formula & symmetry & method & remark & result \\
\hline
C8H18P2O4 & C2/m & r²SCAN+D3(BJ) & - & cell volume V 631.6 Å³; number of formula units Z 2 \\
Ba$_2$KSi$_2$Cl & Cmmm & DFT (PBEsol) & - & cell volume V 384.5 Å³; number of atoms in the cell 12; volume per atom 32.04 Å³ \\
Re$_8$Ca$_7$O$_{32}$ & P$\bar{4}$ & DFT (r2SCAN) & - & cell volume V (47 atoms) 634.0 Å³ \\
LiSm3SnS7 & P63 & hybrid DFT (HSE06) & - & cell volume V 526.1 Å³; number of formula units Z 2 \\
Pb$_2$SbTaO$_6$ & Fm$\bar{3}$m & DFT (PBE) & - & cell volume V (Z = 4) 613.2 Å³ \\
Zr2Ti3N5 & I4/mmm & DFT (r2SCAN) & - & cell volume V 213.9 Å³; number of atoms in the cell 20 \\
PtAuMg6 & P-6m2 & PET-MAD-S 1.6 (machine-learned potential) & - & cell volume V (8 atoms) 146.2 Å³ \\
Au$_6$GdSi$_2$ & P4/mmm & SCAN+rVV10 & doubtful: it relaxed to a cell whose proportions differ from the given one's by over 8% & cell volume V (Z = 1) 158.7 Å³ \\